Computed values

* Ru$_{2}$Sc$_{2}$La$_{2}$KAs$_{2}$O$_{5}$ in #139: DFT-r2SCAN cell volume 451.6 Å³, number of formula units Z 2
* NbHfN$_{2}$ in #123: DFT-PBEsol conventional cell volume (4 atoms) 43.90 Å³, volume per atom 10.98 Å³
* Zn$_{2}$HgMgSe$_{4}$ in #8: r2SCAN+D4 unit cell volume 398.9 Å³, number of formula units Z 2, volume per atom 24.93 Å³
* Sn$_{3}$NO$_{4}$F$_{3}$ in #146: vdW-DF2 cell volume V (hexagonal axes) 625.5 Å³, number of formula units Z 3, volume per atom 18.96 Å³
* Pt$_{2}$LuSi$_{2}$ in #12: DFT-PBEsol volume of the conventional unit cell (Z = 2) 167.5 Å³
* AlAs$_4$GaIn$_2$ in R3m, rhombohedral: vdW-DF3-opt2 unit cell volume (hexagonal axes) 617.2 Å³, number of formula units Z 3
* Er3NiAl3Ge2 in P-62m: DFT-r2SCAN volume of the conventional unit cell (9 atoms) 167.8 Å³
* K2TlFeO4 in I-4: DFT-PBEsol (remark: not the ground state) cell volume V 275.2 Å³, number of formula units Z 2